Calculated properties

KAu₂PuBr₈ (P-1, no. 2) / r2SCAN+rVV10 / unit cell volume (12 atoms) 389.6 Å³
InScO₃ (R3c, no. 161) / DFT (PBEsol) / unit cell volume (hexagonal axes) 364.3 Å³ / number of atoms in the cell 30 / volume per atom 12.14 Å³
SiO2 (C2221) / PET-MAD-S 1.6 (machine-learned potential) / unit cell volume (24 atoms) 355.9 Å³
CsMoCl3 (C2/c) / r2SCAN+U+rVV10 / unit cell volume 594.4 Å³ / number of atoms in the cell 20
alpha-titanium / TM / unit cell volume (2 atoms) 34.29 Å³
AlGaP2O8 (C2) / DFT (r2SCAN) / unit cell volume 342.3 Å³ / number of atoms in the cell 24 / volume per atom 14.26 Å³
Ti₃SnH (Pm-3m, no. 221) / r2SCAN+rVV10 / unit cell volume (5 atoms) 71.70 Å³
MnPt (I41/amd) / DFT (r2SCAN) / unit cell volume 118.6 Å³ / number of formula units Z 4
TaNbN2 (C2/m) / DFT (r2SCAN) / unit cell volume 173.1 Å³ / number of atoms in the cell 16
SrCoO2 (P3121) / rigid-ion Morse (force field) / unit cell volume 187.7 Å³ / number of formula units Z 3
NiRh₂Zn (P4/mmm, no. 123) / DFT (r2SCAN) / unit cell volume 51.28 Å³ / number of formula units Z 1
InAl₂B₂As₅ (R3m, no. 160) / PET-OMat-S (machine-learned potential) / unit cell volume (hexagonal axes, Z = 3) 621.0 Å³ / volume per atom 20.70 Å³
KAgCd₂Cl₆ (C2/c, no. 15) / r2SCAN+rVV10 / unit cell volume 1135 Å³ / number of formula units Z 4 / volume per atom 28.37 Å³
Ag2GeTeS2 (Cmc21) / r2SCAN+rVV10 / unit cell volume (24 atoms) 594.5 Å³ / volume per atom 24.77 Å³
Rb₂In₂SnO₆ (C2/m, no. 12) / DFT (r2SCAN) / unit cell volume 361.5 Å³ / number of formula units Z 2
Ni₂Rh₂O₅ (P-3, no. 147) / r2SCAN+U / unit cell volume (Z = 3) 273.2 Å³